Computed values

crystal  symmetry  theory  result
O3-type NaCrS$_2$  R$\bar{3}$m  DFT-r2SCAN  specific heat at constant volume at 298 K 0.645 kJ/(kg K)
MnPt3Ge  P-1  DFT-r2SCAN  worst-axis resistivity scaling figure of merit ρ$_0$ × λ 30.4 ×10⁻¹⁶ Ω m²